When CaNi4Ga3 (space group No. 166) is calculated with DFT-r2SCAN, the conventional cell volume (hexagonal axes, 24 atoms) is 353.2 Å³ and the volume per atom is 14.71 Å³.

When Ti5WMn4 (space group No. 123) is calculated with DFT-HSE06, the volume of the conventional unit cell is 135.4 Å³ and the number of formula units Z is 1.

When SrIr3Ga2 (space group No. 191) is calculated with SevenNet-0 (machine-learned potential), the unit cell volume (Z = 1) is 110.8 Å³.

We ran HSE12 on TiVW2 (space group No. 123) and found that its cell volume (4 atoms) is 60.36 Å³ and its volume per atom is 15.09 Å³.

When Ti3VC3 (space group Cmcm) is calculated with GFN1-xTB (tight binding), the unit cell volume (28 atoms) is 290.4 Å³.

We ran vdW-DF-C09 on zirconium disulfide (ZrS2) (space group No. 164) and found that its unit-cell volume is 65.22 Å³, its number of atoms in the cell is 3 and its volume per atom is 21.74 Å³.

We ran DFT-PBEsol on CsZn4N2As (space group No. 123) and found that its unit cell volume is 137.0 Å³ and its number of formula units Z is 1.

We ran SCAN+rVV10 on NbO2F (space group Cc) and found that its volume of the conventional unit cell is 221.7 Å³ and its number of atoms in the cell is 16.

When Sr2Mg2ZnIn3Si4 (space group Cm) is calculated with DFT-PBEsol, the unit-cell volume (Z = 2) is 524.2 Å³.

We ran DFT-r2SCAN on K2NaP (space group P63mc) and found that its unit cell volume (Z = 2) is 252.3 Å³.

We ran DFT-PBEsol on In2GaAlSbP3 (space group No. 6) and found that its cell volume is 197.3 Å³ and its number of formula units Z is 1.

When Na7Y2(P3O10)(P2O7)2 (space group No. 13) is calculated with DFT-r2SCAN, the cell volume V is 1059 Å³, the number of atoms in the cell is 80 and the volume per atom is 13.24 Å³.